rhombohedral RhTlK2F6 (R3)
functional: DFT (r2SCAN)
unit cell volume (hexagonal axes, 30 atoms): 515.7 Å³

triclinic BiTeS4 (P1)
functional: r²SCAN+rVV10
unit-cell volume: 1303 Å³
number of atoms in the cell: 48

MgCd5S3Se3 (P3m1)
functional: DFT (PBEsol)
unit cell volume: 313.8 Å³
number of formula units Z: 1

monoclinic W4Se5Te3 (Pm)
functional: PET-OMat-S+D3(BJ) (machine-learned potential)
unit cell volume (12 atoms): 262.7 Å³
volume per atom: 21.89 Å³